Calculated properties

monoclinic Ag2HgSSe3Si [Cm, #8]; r2SCAN; theoretical minimum vertical band gap 0.636 eV
KCu3Se2 [P-3m1], on the lattice of RbCu3Se2; DD-r²SCANH; theoretical minimum vertical band gap 2.910 eV
Ba3Mg2Cu2As4 [P-3m1], -1% uniaxial strain along [11-20]; B1WC; theoretical minimum vertical band gap 1.274 eV
orthorhombic CaPb2Se4Sr [Imma, #74]; r²SCAN0; theoretical minimum vertical band gap 3.397 eV
rhombohedral LaO3P [R3m, #160]; HSE06; theoretical minimum vertical band gap 5.033 eV
tetragonal Al2BiP [I-42d, #122]; DSH; theoretical minimum vertical band gap 1.448 eV
β-acetonitrile (C2H3N) [Cmc21], at 4 GPa; HSE06+D3; theoretical minimum vertical band gap 7.821 eV; directional harmonic mean hole mass ⟨1/m_h*⟩⁻¹ 1.328 m0
CsBrF [I4/mmm]; HSE06; theoretical minimum vertical band gap 4.097 eV
trigonal bismuth sulfide [P31c, #159], +1.6% equibiaxial strain in (0001), other strain components zero; GLLB-SC; theoretical minimum vertical band gap 2.455 eV; vs lab value: Bi2S3 (Pnma): smallest direct gap = 1.7 eV (electrodeposited film)
BeCaO2 [I-42d]; DD-PBE0; theoretical minimum vertical band gap 7.623 eV; optical transition energy (median) 12.68 eV
trigonal K2Mg2O7Si2 [P-31m, #162], (10-10) surface, 4.4 Å thick film; sX-LDA; theoretical minimum vertical band gap 4.505 eV
monoclinic As2GaIn3N2 [Cm, #8], -1% equibiaxial strain in (010); revM11; theoretical minimum vertical band gap 4.394 eV
monoclinic As3In4P [Pm, #6]; r²SCAN0; theoretical minimum vertical band gap 1.497 eV
rhombohedral AlGaI6Sn [R3, #146], +0.5% [1-100] uniaxial strain; HSE06+D3(BJ); theoretical minimum vertical band gap 2.842 eV; strain energy E_s 0.062 meV/atom; uniaxial stress (+ tensile, − compressive) 0.100 GPa
monoclinic C7H13ClN2O5 [P2_1/c, #14]; PBE0; theoretical minimum vertical band gap 6.930 eV
tetragonal Bi2OSr4 [I4mm, #107]; GLLB-SC; theoretical minimum vertical band gap 2.304 eV